Calculated properties

HSE06 gives the (001) surface of RhCo3Ni2Al6 [C2/m] (6.1 Å film) (remark: doubtful: it includes the strain energy of another functional's geometry) a surface energy γ of 2.0 J m⁻².
r2SCAN+rVV10 gives the (021) facet of MnTaN2 [Cmcm, orthorhombic] a surface energy γ of 2.1 J m⁻².
r2SCAN gives the (100) facet of CaPd4As2 [P4_2/mnm, tetragonal] a surface energy γ of 1.1 J m⁻².
r2SCAN gives the (011) facet of RhVO4 [Cmcm, orthorhombic] a surface energy γ of 1.3 J m⁻².